{"formula": "GeSbTe glass (atomic ratio Ge:Sb:Te = 22:39:39)", "xc": "r2SCAN+rVV10", "remark": "a learned potential made the glass; its conductivities tend to be high", "minimum thermal conductivity at room temperature (Cahill-Pohl model) [W m⁻¹ K⁻¹]": 0.28, "Cahill–Pohl κ_min(T → ∞) [W m⁻¹ K⁻¹]": 0.29, "longitudinal wave velocity [km/s]": 2.50, "transverse sound velocity [km/s]": 1.36}
{"formula": "Si–Al–O–N glass (27.2 at.% Si, 11.7 at.% Al, 39.8 at.% O and 21.4 at.% N)", "xc": "r2SCAN+rVV10", "remark": "a learned potential made the glass", "minimum thermal conductivity at room temperature (Cahill-Pohl model) [W m⁻¹ K⁻¹]": 1.4, "Cahill–Pohl κ_min(T → ∞) [W m⁻¹ K⁻¹]": 1.8, "longitudinal wave velocity [km/s]": 8.02, "transverse sound velocity [km/s]": 4.54}
{"formula": "amorphous Sb21As10Se69", "xc": "r2SCAN+rVV10", "remark": "a learned potential made the glass; its conductivities tend to be high", "minimum thermal conductivity at room temperature (Cahill-Pohl model) [W m⁻¹ K⁻¹]": 0.26, "Cahill–Pohl κ_min(T → ∞) [W m⁻¹ K⁻¹]": 0.26, "longitudinal wave velocity [km/s]": 2.22, "transverse sound velocity [km/s]": 1.16}
{"formula": "amorphous Zn80Al15In5 oxide", "xc": "r2SCAN+rVV10", "remark": "a learned potential made the glass", "minimum thermal conductivity at room temperature (Cahill-Pohl model) [W m⁻¹ K⁻¹]": 0.99, "Cahill–Pohl κ_min(T → ∞) [W m⁻¹ K⁻¹]": 1.1, "longitudinal wave velocity [km/s]": 5.36, "transverse sound velocity [km/s]": 2.63}
{"formula": "amorphous Si50Y32Al18 oxide", "xc": "r2SCAN+rVV10", "remark": "a learned potential made the glass", "minimum thermal conductivity at room temperature (Cahill-Pohl model) [W m⁻¹ K⁻¹]": 1.1, "Cahill–Pohl κ_min(T → ∞) [W m⁻¹ K⁻¹]": 1.2, "longitudinal wave velocity [km/s]": 5.89, "transverse sound velocity [km/s]": 3.28}
{"formula": "InAgTe glass (atomic ratio In:Ag:Te = 18:14:68)", "xc": "r2SCAN+rVV10", "remark": "a learned potential made the glass; its conductivities tend to be high", "minimum thermal conductivity at room temperature (Cahill-Pohl model) [W m⁻¹ K⁻¹]": 0.28, "Cahill–Pohl κ_min(T → ∞) [W m⁻¹ K⁻¹]": 0.28, "longitudinal wave velocity [km/s]": 2.52, "transverse sound velocity [km/s]": 1.33}
{"formula": "In30.5Mg11.9O57.6 glass", "xc": "r2SCAN+rVV10", "remark": "a learned potential made the glass", "minimum thermal conductivity at room temperature (Cahill-Pohl model) [W m⁻¹ K⁻¹]": 0.94, "Cahill–Pohl κ_min(T → ∞) [W m⁻¹ K⁻¹]": 1.1, "longitudinal wave velocity [km/s]": 5.23, "transverse sound velocity [km/s]": 2.64}
{"formula": "AsSe glass (atomic ratio As:Se = 22:78)", "xc": "r2SCAN+rVV10", "remark": "a learned potential made the glass; its conductivities tend to be high", "minimum thermal conductivity at room temperature (Cahill-Pohl model) [W m⁻¹ K⁻¹]": 0.23, "Cahill–Pohl κ_min(T → ∞) [W m⁻¹ K⁻¹]": 0.24, "longitudinal wave velocity [km/s]": 2.01, "transverse sound velocity [km/s]": 1.06}
{"formula": "Sn20.1Zn9.4W5.2O65.3 glass", "xc": "r2SCAN+rVV10", "remark": "a learned potential made the glass", "minimum thermal conductivity at room temperature (Cahill-Pohl model) [W m⁻¹ K⁻¹]": 0.89, "Cahill–Pohl κ_min(T → ∞) [W m⁻¹ K⁻¹]": 0.98, "longitudinal wave velocity [km/s]": 4.69, "transverse sound velocity [km/s]": 2.47}
{"formula": "Hf–Y–Si–O–N glass (26.9 at.% Hf, 5.5 at.% Y, 4 at.% Si, 50.9 at.% O and 12.7 at.% N)", "xc": "r2SCAN+rVV10", "remark": "a learned potential made the glass", "minimum thermal conductivity at room temperature (Cahill-Pohl model) [W m⁻¹ K⁻¹]": 0.92, "Cahill–Pohl κ_min(T → ∞) [W m⁻¹ K⁻¹]": 1.0, "longitudinal wave velocity [km/s]": 4.91, "transverse sound velocity [km/s]": 2.55}
{"formula": "Sn15.8Ga13.3In7.7O63.2 glass", "xc": "r2SCAN+rVV10", "remark": "a learned potential made the glass", "minimum thermal conductivity at room temperature (Cahill-Pohl model) [W m⁻¹ K⁻¹]": 0.96, "Cahill–Pohl κ_min(T → ∞) [W m⁻¹ K⁻¹]": 1.1, "longitudinal wave velocity [km/s]": 5.20, "transverse sound velocity [km/s]": 2.64}
{"formula": "Ta20.1Hf9.9O70 glass", "xc": "r2SCAN+rVV10", "remark": "a learned potential made the glass", "minimum thermal conductivity at room temperature (Cahill-Pohl model) [W m⁻¹ K⁻¹]": 0.77, "Cahill–Pohl κ_min(T → ∞) [W m⁻¹ K⁻¹]": 0.83, "longitudinal wave velocity [km/s]": 4.06, "transverse sound velocity [km/s]": 2.22}
{"formula": "Si19.8Al16.2O64 glass", "xc": "r2SCAN+rVV10", "remark": "a learned potential made the glass", "minimum thermal conductivity at room temperature (Cahill-Pohl model) [W m⁻¹ K⁻¹]": 1.2, "Cahill–Pohl κ_min(T → ∞) [W m⁻¹ K⁻¹]": 1.4, "longitudinal wave velocity [km/s]": 6.43, "transverse sound velocity [km/s]": 3.68}
{"formula": "Ta17.3Hf8.5Al5.7O68.6 glass", "xc": "r2SCAN+rVV10", "remark": "a learned potential made the glass", "minimum thermal conductivity at room temperature (Cahill-Pohl model) [W m⁻¹ K⁻¹]": 0.85, "Cahill–Pohl κ_min(T → ∞) [W m⁻¹ K⁻¹]": 0.93, "longitudinal wave velocity [km/s]": 4.35, "transverse sound velocity [km/s]": 2.41}
{"formula": "Si–Al–Ba–O–N glass (24.9 at.% Si, 8.8 at.% Al, 4.6 at.% Ba, 50 at.% O and 11.7 at.% N)", "xc": "r2SCAN+rVV10", "remark": "a learned potential made the glass", "minimum thermal conductivity at room temperature (Cahill-Pohl model) [W m⁻¹ K⁻¹]": 1.1, "Cahill–Pohl κ_min(T → ∞) [W m⁻¹ K⁻¹]": 1.2, "longitudinal wave velocity [km/s]": 5.95, "transverse sound velocity [km/s]": 3.36}
{"formula": "melt-quenched amorphous Hf-La-Al-Ta-O (cation ratio Hf:La:Al:Ta = 39:26:24:11)", "xc": "r2SCAN+rVV10", "remark": "a learned potential made the glass", "minimum thermal conductivity at room temperature (Cahill-Pohl model) [W m⁻¹ K⁻¹]": 0.89, "Cahill–Pohl κ_min(T → ∞) [W m⁻¹ K⁻¹]": 0.99, "longitudinal wave velocity [km/s]": 4.88, "transverse sound velocity [km/s]": 2.52}
{"formula": "amorphous Ge15Te46Se39", "xc": "r2SCAN+rVV10", "remark": "a learned potential made the glass; its conductivities tend to be high", "minimum thermal conductivity at room temperature (Cahill-Pohl model) [W m⁻¹ K⁻¹]": 0.23, "Cahill–Pohl κ_min(T → ∞) [W m⁻¹ K⁻¹]": 0.24, "longitudinal wave velocity [km/s]": 2.13, "transverse sound velocity [km/s]": 1.15}
{"formula": "BC glass (atomic ratio B:C = 35:65, 2.583 g/cm3)", "xc": "r2SCAN+rVV10", "remark": "a learned potential made the glass", "minimum thermal conductivity at room temperature (Cahill-Pohl model) [W m⁻¹ K⁻¹]": 1.9, "Cahill–Pohl κ_min(T → ∞) [W m⁻¹ K⁻¹]": 4.2, "longitudinal wave velocity [km/s]": 13.3, "transverse sound velocity [km/s]": 7.70}
{"formula": "Si22.8Zr8Zn3.8O65.4 glass", "xc": "r2SCAN+rVV10", "remark": "a learned potential made the glass", "minimum thermal conductivity at room temperature (Cahill-Pohl model) [W m⁻¹ K⁻¹]": 0.97, "Cahill–Pohl κ_min(T → ∞) [W m⁻¹ K⁻¹]": 1.1, "longitudinal wave velocity [km/s]": 5.35, "transverse sound velocity [km/s]": 3.06}
{"formula": "Ta20.6Bi5.2Si4.9O69.2 glass", "xc": "r2SCAN+rVV10", "remark": "a learned potential made the glass", "minimum thermal conductivity at room temperature (Cahill-Pohl model) [W m⁻¹ K⁻¹]": 0.72, "Cahill–Pohl κ_min(T → ∞) [W m⁻¹ K⁻¹]": 0.77, "longitudinal wave velocity [km/s]": 3.83, "transverse sound velocity [km/s]": 2.16}
{"formula": "Al16.5Y8.6Hf7.1Ti5.3O62.5 glass", "xc": "r2SCAN+rVV10", "remark": "a learned potential made the glass", "minimum thermal conductivity at room temperature (Cahill-Pohl model) [W m⁻¹ K⁻¹]": 1.1, "Cahill–Pohl κ_min(T → ∞) [W m⁻¹ K⁻¹]": 1.3, "longitudinal wave velocity [km/s]": 6.06, "transverse sound velocity [km/s]": 3.21}
{"formula": "Hf–Si–Al–O–N glass (29.5 at.% Hf, 6.6 at.% Si, 2.7 at.% Al, 30.6 at.% O and 30.6 at.% N)", "xc": "r2SCAN+rVV10", "remark": "a learned potential made the glass", "minimum thermal conductivity at room temperature (Cahill-Pohl model) [W m⁻¹ K⁻¹]": 0.98, "Cahill–Pohl κ_min(T → ∞) [W m⁻¹ K⁻¹]": 1.1, "longitudinal wave velocity [km/s]": 5.16, "transverse sound velocity [km/s]": 2.74}
{"formula": "In25.9Ga9.4Sn3.9O60.8 glass", "xc": "r2SCAN+rVV10", "remark": "a learned potential made the glass", "minimum thermal conductivity at room temperature (Cahill-Pohl model) [W m⁻¹ K⁻¹]": 0.95, "Cahill–Pohl κ_min(T → ∞) [W m⁻¹ K⁻¹]": 1.1, "longitudinal wave velocity [km/s]": 5.25, "transverse sound velocity [km/s]": 2.61}
{"formula": "GeAsTe glass (atomic ratio Ge:As:Te = 36:18:46)", "xc": "r2SCAN+rVV10", "remark": "a learned potential made the glass; its conductivities tend to be high", "minimum thermal conductivity at room temperature (Cahill-Pohl model) [W m⁻¹ K⁻¹]": 0.29, "Cahill–Pohl κ_min(T → ∞) [W m⁻¹ K⁻¹]": 0.30, "longitudinal wave velocity [km/s]": 2.52, "transverse sound velocity [km/s]": 1.38}